{"formula": "La2Ru2GaSn", "sg": "Cm", "xc": "r²SCAN", "shear modulus μ [GPa]": 35.6, "Young's modulus (Y) [GPa]": 91.8, "Poisson's ratio": 0.29, "volumetric mass density [g/cm³]": 8.08, "inverse volume compressibility [GPa]": 71.8, "A^U": 1.1}
{"formula": "C28H22Ag2Cl2O8", "sg": "P-1", "xc": "r2SCAN+rVV10", "shear modulus μ [GPa]": 5.0, "Young's modulus (Y) [GPa]": 13.5, "Poisson's ratio": 0.36, "volumetric mass density [g/cm³]": 2.09, "inverse volume compressibility [GPa]": 15.9, "A^U": 4.0}
{"formula": "Zr2Fe3Si", "sg": "P63/mmc", "xc": "r²SCAN", "shear modulus μ [GPa]": 99.8, "Young's modulus (Y) [GPa]": 244, "Poisson's ratio": 0.22, "volumetric mass density [g/cm³]": 7.15, "inverse volume compressibility [GPa]": 145, "A^U": 0.22}
{"formula": "ZrRhPdZn", "sg": "I-4m2", "xc": "r²SCAN", "shear modulus μ [GPa]": 61.2, "Young's modulus (Y) [GPa]": 164, "Poisson's ratio": 0.34, "volumetric mass density [g/cm³]": 9.68, "inverse volume compressibility [GPa]": 174, "A^U": 1.1}
{"formula": "ScMgNiPt", "sg": "F-43m", "xc": "r²SCAN", "shear modulus μ [GPa]": 34.0, "Young's modulus (Y) [GPa]": 93.4, "Poisson's ratio": 0.38, "volumetric mass density [g/cm³]": 8.54, "inverse volume compressibility [GPa]": 125, "A^U": 3.6}
{"formula": "Ba6O5", "sg": "C2/m", "xc": "r²SCAN", "shear modulus μ [GPa]": 29, "Young's modulus (Y) [GPa]": 73}
{"formula": "Pd2CuSi4", "sg": "R-3m", "xc": "r²SCAN", "shear modulus μ [GPa]": 37.3, "Young's modulus (Y) [GPa]": 103, "Poisson's ratio": 0.38, "volumetric mass density [g/cm³]": 6.08, "inverse volume compressibility [GPa]": 141, "A^U": 1.5}
{"formula": "RbLiO", "sg": "Pnma", "xc": "r²SCAN", "shear modulus μ [GPa]": 13, "Young's modulus (Y) [GPa]": 35}
{"formula": "Sc6Pd5Bi", "sg": "Immm", "xc": "r²SCAN", "shear modulus μ [GPa]": 32.1, "Young's modulus (Y) [GPa]": 87.4, "Poisson's ratio": 0.36, "volumetric mass density [g/cm³]": 7.36, "inverse volume compressibility [GPa]": 104, "A^U": 0.16}
{"formula": "PuTcB2", "sg": "Pnma", "xc": "r²SCAN", "shear modulus μ [GPa]": 103, "Young's modulus (Y) [GPa]": 262, "Poisson's ratio": 0.27, "volumetric mass density [g/cm³]": 11.9, "inverse volume compressibility [GPa]": 187, "A^U": 0.12}
{"formula": "In2SiTe", "sg": "I-42d", "xc": "r²SCAN", "shear modulus μ [GPa]": 22, "Young's modulus (Y) [GPa]": 58}
{"formula": "Ca2Nb3O8", "sg": "C2/m", "xc": "r²SCAN", "shear modulus μ [GPa]": 44.3, "Young's modulus (Y) [GPa]": 120, "Poisson's ratio": 0.35, "volumetric mass density [g/cm³]": 4.67, "inverse volume compressibility [GPa]": 136, "A^U": 1.8}
{"formula": "Sr2Sn3O8", "sg": "P63mc", "xc": "r²SCAN", "shear modulus μ [GPa]": 29.9, "Young's modulus (Y) [GPa]": 82.0, "Poisson's ratio": 0.37, "volumetric mass density [g/cm³]": 5.43, "inverse volume compressibility [GPa]": 105, "A^U": 1.1}
{"formula": "Sc3RhGa3Sn2", "sg": "P-62m", "xc": "r²SCAN", "shear modulus μ [GPa]": 53.1, "Young's modulus (Y) [GPa]": 133, "Poisson's ratio": 0.25, "volumetric mass density [g/cm³]": 6.50, "inverse volume compressibility [GPa]": 88.8, "A^U": 0.26}
{"formula": "AgPtAsO6", "sg": "P-31c", "xc": "r²SCAN", "shear modulus μ [GPa]": 35.8, "Young's modulus (Y) [GPa]": 97.8, "Poisson's ratio": 0.37, "volumetric mass density [g/cm³]": 7.75, "inverse volume compressibility [GPa]": 105, "A^U": 7.4}
{"formula": "La2HfVN5", "sg": "Cmc21", "xc": "r²SCAN", "shear modulus μ [GPa]": 62.3, "Young's modulus (Y) [GPa]": 162, "Poisson's ratio": 0.30, "volumetric mass density [g/cm³]": 7.42, "inverse volume compressibility [GPa]": 135, "A^U": 1.2}